Calculated properties

cubic SiC2N4 in Pn-3m, Ni substitutional on C (Ni_C), 1-in-16 replacement by r2SCAN+rVV10 => substitution energy 4.13 eV
rhombohedral CdPbNa2Cl6 in R3, Mg substitutional on Na (Mg_Na) (site 1 of 2), 1-in-8 replacement by r2SCAN-L (remark: doubtful: it includes the strain energy of another functional's geometry) => substitution energy 1.39 eV
rhombohedral Mo4V3 in R-3, Cr substitutional on Mo (Cr_Mo) (next to 2 Mo and 6 V), 1-in-16 replacement by MS1 (remark: doubtful: it includes the strain energy of another functional's geometry) => substitution energy 0.55 eV
rhombohedral ScMgSe2 in R3m, P substitutional on Se (P_Se) (site 1 of 2), 1-in-14 replacement by GGA-PBEsol => substitution energy 0.64 eV